* AlCdCl₅ [Immm, orthorhombic]: HSE12 calculated minimum direct band gap 3.474 eV
* I4/mmm Ba₄As₂O (101)/4H SiC (101̄0) interface, lattice match 2: r2SCAN+rVV10 work of separation 1.37 J/m^2, shortest nearest-neighbour distance across the interface 2.05 Å, interfacial dipole energy -3.10 eV
* In₄AuPd₃Ba₂ [P4̄m2, tetragonal]: r2SCAN ε″ (interband, 0.5 eV) 70, ε″ (interband, 0.75 eV) 40, ε″ (interband, 1 eV) 33, ε″ (interband, 1.25 eV) 32, ε″ (interband, 1.5 eV) 23, ε″ (interband, 2 eV) 13
* IrNi₃Mg₂Si₄ [P4̄m2, tetragonal]: r2SCAN electronic DOS at the Fermi energy 0.31 per eV per atom